{"formula": "corundum-type indium(III) oxide", "sg": "R-3c, no. 167", "case": "substitutional Mo impurity at the In site (Mo_In), 1 out of 16", "xc": "r2SCAN", "ΔE_sub [eV]": 0.7}
{"formula": "GaVO₄ (gallium vanadate)", "sg": "Imma, no. 74", "xc": "r2SCAN", "D_calc [g/cm³]": 5.03, "E_hull (compound itself excluded from the hull) [meV/atom]": 29, "cohesive energy per atom [eV per atom]": 5.45}